Simulation summary

1. Ga3OCl5 (P-1, No. 2): r2SCAN+rVV10, harmonic, at constant volume harmonic heat capacity at 298 K by r2SCAN 200.7 J/(mol K)